Calculated properties

When V12ZnGe3 (space group Pmmm) is calculated with DFT (r2SCAN), the first-neighbor distance r(V–V) is 2.36 angstrom, the shortest V–Ge distance is 2.63 angstrom and the shortest V–Zn distance is 2.66 angstrom.
When RbInF4·2H2O (space group C2/c) is calculated with DFT (r2SCAN), the shortest O–H distance is 1.00 angstrom, the shortest H–F distance is 1.52 angstrom, the shortest In–F distance is 2.07 angstrom and the shortest Rb–F distance is 2.86 angstrom.
When orthorhombic DyPtSi (space group Pnma) is calculated with DFT (r2SCAN), the shortest Pt–Si distance is 2.49 angstrom and the shortest Dy–Si distance is 2.96 angstrom.
We ran DFT (r2SCAN) on monoclinic NaAuP2 (space group C2/c) and found that its first-neighbor distance r(P–P) is 2.20 angstrom, its shortest Au–P distance is 2.37 angstrom and its shortest Na–Au distance is 2.98 angstrom.
We ran DFT (r2SCAN) on orthorhombic ScPdAg (space group Cmcm) and found that its first-neighbor distance r(Ag–Ag) is 2.79 angstrom and its shortest Sc–Pd distance is 2.79 angstrom.
When trigonal KMgMnBr6 (space group P-31c) is calculated with r²SCAN+U+rVV10, the shortest Mn–Br distance is 2.59 angstrom, the shortest Mg–Br distance is 2.65 angstrom and the shortest K–Br distance is 3.22 angstrom.
When Nb5Ir7 (space group Pmm2) is calculated with DFT (r2SCAN), the shortest Nb–Ir distance is 2.71 angstrom and the first-neighbor distance r(Ir–Ir) is 2.74 angstrom.
We ran DFT (r2SCAN) on orthorhombic NiRh3As2 (space group Ibam) and found that its shortest Rh–As distance is 2.34 angstrom and its shortest Ni–As distance is 2.39 angstrom.
When Zr6FeSi2 (space group P-62m) is calculated with DFT (r2SCAN), the shortest Zr–Fe distance is 2.61 angstrom and the shortest Zr–Si distance is 2.84 angstrom.
We ran DFT (r2SCAN) on BaMg4Cu (space group Pmma) and found that its shortest Mg–Cu distance is 2.65 angstrom and its shortest Ba–Cu distance is 3.40 angstrom.
We ran DFT (r2SCAN) on rhombohedral Li7N2H (space group R-3m) and found that its shortest Li–N distance is 1.89 angstrom and its shortest Li–H distance is 2.31 angstrom.
When cubic In3GaF6 (space group Fm-3m) is calculated with DFT (r2SCAN), the shortest Ga–F distance is 1.90 angstrom and the shortest In–F distance is 2.55 angstrom.
We ran r²SCAN+rVV10 on monoclinic RbTlHgBr4 (space group P2_1/m) and found that its shortest Hg–Br distance is 2.58 angstrom, its shortest Tl–Br distance is 3.27 angstrom and its shortest Rb–Br distance is 3.41 angstrom.
We ran r²SCAN+rVV10 on orthorhombic KLiY2Te4 (space group Cmcm) and found that its shortest Li–Te distance is 2.67 angstrom, its shortest Y–Te distance is 3.07 angstrom and its shortest K–Te distance is 3.42 angstrom.
When monoclinic TlGeVTe3 (space group P2_1/m) is calculated with r²SCAN+rVV10, the shortest Ge–Te distance is 2.65 angstrom, the shortest V–Te distance is 2.65 angstrom and the shortest Tl–Ge distance is 3.21 angstrom.
When monoclinic Na3Ga2RhO6 (space group C2/m) is calculated with DFT (r2SCAN), the shortest Ga–O distance is 2.02 angstrom, the shortest Rh–O distance is 2.07 angstrom and the shortest Na–O distance is 2.32 angstrom.